{"formula": "ScPd2Cd", "sg": "Fm-3m, cubic", "xc": "DFT-r2SCAN", "reflectance at 450 nm [%]": 38, "reflectance at 550 nm [%]": 36, "reflectance at 633 nm [%]": 38, "reflectance at 650 nm [%]": 40}
{"formula": "La6RhP2S3", "sg": "C2/m", "xc": "r2SCAN+rVV10", "reflectance at 450 nm [%]": 33, "reflectance at 550 nm [%]": 28, "reflectance at 633 nm [%]": 24, "reflectance at 650 nm [%]": 24}
{"formula": "Sr2Cu2SbP", "sg": "P-6m2, hexagonal", "xc": "DFT-r2SCAN", "reflectance at 450 nm [%]": 44, "reflectance at 550 nm [%]": 48, "reflectance at 633 nm [%]": 45, "reflectance at 650 nm [%]": 45}
{"formula": "Sc4O5", "sg": "I4/m, tetragonal", "xc": "DFT-r2SCAN", "reflectance at 450 nm [%]": 8, "reflectance at 550 nm [%]": 54, "reflectance at 633 nm [%]": 65, "reflectance at 650 nm [%]": 67}
{"formula": "Ni2GaGe3", "sg": "C2221", "xc": "DFT-r2SCAN", "reflectance at 450 nm [%]": 58, "reflectance at 550 nm [%]": 55, "reflectance at 633 nm [%]": 57, "reflectance at 650 nm [%]": 58}
{"formula": "In2GaSe4", "sg": "I-42m, tetragonal", "xc": "r2SCAN+rVV10", "reflectance at 450 nm [%]": 24, "reflectance at 550 nm [%]": 21, "reflectance at 633 nm [%]": 18, "reflectance at 650 nm [%]": 16}
{"formula": "BaAg3Zn", "sg": "P6_3/mmc, hexagonal", "xc": "DFT-r2SCAN", "reflectance at 450 nm [%]": 66, "reflectance at 550 nm [%]": 64, "reflectance at 633 nm [%]": 64, "reflectance at 650 nm [%]": 64}
{"formula": "La2YbH8", "sg": "Immm, orthorhombic", "xc": "DFT-r2SCAN", "reflectance at 450 nm [%]": 26, "reflectance at 550 nm [%]": 19, "reflectance at 633 nm [%]": 19, "reflectance at 650 nm [%]": 19}